Simulation summary

tetragonal Pd12Mn3Nb in P4/mmm, tetragonal by PBEsol → volume of the unit cell 231.8 Å³, number of formula units Z 1
Ge7S5Se2 in C2/m by MACE-MPA-0 (machine-learned potential) → volume of the unit cell 587.9 Å³, number of formula units Z 2
trigonal Al2CuPt3 in P3m1, trigonal by r2SCAN → volume of the unit cell 88.00 Å³, number of formula units Z 1
TiSiO4 in Pmc21 by MACE-MPA-0+D3(BJ) (machine-learned potential) → volume of the unit cell (Z = 2) 153.8 Å³
orthorhombic Y2In2B3N7 in Imm2, orthorhombic by PBEsol → volume of the unit cell (Z = 2) 310.9 Å³
rhombohedral CdMnC2O6 in R-3, rhombohedral by PBEsol → volume of the unit cell (hexagonal axes, Z = 3) 321.0 Å³
rhombohedral AlCoGe2Te6 in R3, rhombohedral by r2SCAN+rVV10 → volume of the unit cell (hexagonal axes, 30 atoms) 828.3 Å³, volume per atom 27.61 Å³
hexagonal NbWCN in P-6m2, hexagonal by PET-OMAD-S (machine-learned potential) → volume of the unit cell 48.41 Å³, number of atoms in the cell 4, volume per atom 12.10 Å³
tetragonal Ga3AlMg4Ba4 in I4mm, tetragonal by PET-OMat-S (machine-learned potential) → volume of the unit cell 753.6 Å³, number of formula units Z 2
hexagonal GaFe3Te2 in P63/mmc, hexagonal by r2SCAN → volume of the unit cell (Z = 2) 246.8 Å³
tetragonal AgLaMgSi2 in I-4m2, tetragonal by PET-OMAD-S (machine-learned potential) → volume of the unit cell (Z = 2) 197.6 Å³
monoclinic Ta3W2 in C2/m, monoclinic by OFR2 → volume of the unit cell 168.3 Å³, number of atoms in the cell 10
orthorhombic SnIn2ZnP4 in Fmm2, orthorhombic by HSE06 → volume of the unit cell (32 atoms) 774.2 Å³
MnFe3B2 in Pmmn by r2SCAN → volume of the unit cell 113.2 Å³, number of formula units Z 2, volume per atom 9.430 Å³
SrLa4Mg in P4/mmm by r2SCAN → volume of the unit cell (Z = 1) 227.7 Å³
trigonal ZnPbSSe in P3m1, trigonal by r2SCAN → volume of the unit cell (4 atoms) 102.1 Å³
MnCoSb2 in P-3m1 by r2SCAN → volume of the unit cell 75.96 Å³, number of atoms in the cell 4, volume per atom 18.99 Å³
monoclinic CrBa3O6 in C2/m, monoclinic by HSE06 → volume of the unit cell 315.4 Å³, number of formula units Z 2
wurtzite AlN in P63mc by PBEsol → volume of the unit cell (Z = 2) 41.81 Å³
BaSi in Cmcm by HISS → volume of the unit cell (8 atoms) 250.5 Å³, volume per atom 31.31 Å³
In4Al5Sb9 in I-4m2 by r2SCAN+rVV10 → volume of the unit cell 1133 Å³, number of formula units Z 2
ZrPtSi in F-43m by PBEsol → volume of the unit cell 223.4 Å³, number of formula units Z 4
tetragonal SnHfSr2Se6 in P4mm, tetragonal by r2SCAN → volume of the unit cell (10 atoms) 293.1 Å³
orthorhombic Ni2Rh3Ca2B4 in Fmmm, orthorhombic by PBEsol → volume of the unit cell (44 atoms) 553.9 Å³, volume per atom 12.59 Å³
monoclinic MoMnCs2F6 in P2/c, monoclinic by r2SCAN+U → volume of the unit cell (20 atoms) 404.4 Å³, volume per atom 20.22 Å³
triclinic Mo3La4O12 in P-1, triclinic by r2SCAN+U → volume of the unit cell 248.3 Å³, number of formula units Z 1
tetragonal Cu5Pt3 in P4mm, tetragonal by EAM (force field) → volume of the unit cell 100.2 Å³, number of atoms in the cell 8
Pt2GaAl3 in Pn-3m by r2SCAN+rVV10 → volume of the unit cell 205.0 Å³, number of formula units Z 2
Zn5Ga12Al2 in C2/m by r2SCAN → volume of the unit cell (38 atoms) 696.5 Å³, volume per atom 18.33 Å³
tetragonal Ga2Pt9Sb in P4/mmm, tetragonal by r2SCAN → volume of the unit cell 185.8 Å³, number of formula units Z 1
triclinic Cu2CaSrLi2Si2S8 in P1, triclinic by r2SCAN → volume of the unit cell 327.2 Å³, number of formula units Z 1, volume per atom 20.45 Å³
orthorhombic Cu2Pd5Ge in Pbam, orthorhombic by r2SCAN → volume of the unit cell (Z = 2) 224.3 Å³, volume per atom 14.02 Å³